compound & symmetry & method & formation energy [eV per atom] \\
\hline
Sc8RhGa3 & P63mc, No. 186 & r2SCAN & -0.61 \\
SrCuCl4 & I4/mcm & PBEsol & -1.50 \\
RbLaUS4 & Imma, No. 74 & r²SCAN+rVV10 & -1.94 \\
La6Ni2Ru & P21/c, No. 14 & r2SCAN & -0.20 \\